ScNi6Ge6 [#191] by r2SCAN → minimum nickel–germanium bond distance d_min 2.41 Å, distance between nearest germanium atoms 2.44 Å, minimum scandium–germanium bond distance d_min 2.64 Å
Co21In2B6 [#225] by r2SCAN → minimum cobalt–boron bond distance d_min 2.08 Å, distance between nearest cobalt atoms 2.36 Å, minimum cobalt–indium bond distance d_min 2.51 Å
La2Ni6GaSi [#12] by r2SCAN → minimum nickel–silicon bond distance d_min 2.28 Å, distance between nearest nickel atoms 2.38 Å, minimum nickel–gallium bond distance d_min 2.39 Å, minimum lanthanum–nickel bond distance d_min 2.96 Å
Na2H2P2O6·6H2O [#15] by r2SCAN+rVV10 → minimum hydrogen–oxygen bond distance d_min 0.97 Å, minimum phosphorus–oxygen bond distance d_min 1.51 Å, minimum sodium–oxygen bond distance d_min 2.30 Å
HfNi12Al3 [#123] by r2SCAN → minimum nickel–aluminum bond distance d_min 2.48 Å, distance between nearest nickel atoms 2.48 Å, minimum hafnium–nickel bond distance d_min 2.54 Å
Ba2RhCuZn6 [#225] by r2SCAN → minimum copper–zinc bond distance d_min 2.38 Å, minimum rhodium–zinc bond distance d_min 2.43 Å, minimum barium–zinc bond distance d_min 3.40 Å
La2AgSn2 [#127] by r2SCAN → distance between nearest tin atoms 2.92 Å, minimum silver–tin bond distance d_min 3.03 Å, minimum lanthanum–tin bond distance d_min 3.23 Å
β-BaZr(PO4)2 by r2SCAN → minimum phosphorus–oxygen bond distance d_min 1.50 Å, minimum zirconium–oxygen bond distance d_min 2.07 Å, minimum barium–oxygen bond distance d_min 2.94 Å
Ba3Ag2Te4 [#12] by r2SCAN+rVV10 → minimum silver–tellurium bond distance d_min 2.86 Å, minimum barium–tellurium bond distance d_min 3.38 Å
NaPHSe3 [#12] by r2SCAN → minimum hydrogen–selenium bond distance d_min 1.76 Å, minimum phosphorus–selenium bond distance d_min 2.13 Å, minimum sodium–selenium bond distance d_min 2.96 Å
Rb2Ga2Sb2Se [C2/m] by r2SCAN+rVV10 → minimum gallium–selenium bond distance d_min 2.46 Å, minimum gallium–antimony bond distance d_min 2.69 Å, minimum rubidium–selenium bond distance d_min 3.32 Å
Ni3Pd2Pt [#2] by r2SCAN → distance between nearest nickel atoms 2.50 Å, minimum nickel–platinum bond distance d_min 2.55 Å, minimum nickel–palladium bond distance d_min 2.56 Å
AuSb3 [R-3m] by r2SCAN+rVV10 → minimum gold–antimony bond distance d_min 2.84 Å, distance between nearest antimony atoms 3.05 Å
SrGa2Al2 [P4/nmm] by r2SCAN → minimum gallium–aluminum bond distance d_min 2.56 Å, minimum strontium–aluminum bond distance d_min 3.37 Å
CaTi2IrO8 [#65] by r2SCAN → minimum titanium–oxygen bond distance d_min 1.90 Å, minimum iridium–oxygen bond distance d_min 1.91 Å, minimum calcium–oxygen bond distance d_min 2.19 Å
Ba2Pd6GaSn [#12] by r2SCAN → minimum palladium–gallium bond distance d_min 2.52 Å, minimum palladium–tin bond distance d_min 2.64 Å, minimum barium–palladium bond distance d_min 3.26 Å
La3Mg4Cu4 [#71] by r2SCAN → minimum magnesium–copper bond distance d_min 2.68 Å, minimum lanthanum–copper bond distance d_min 3.05 Å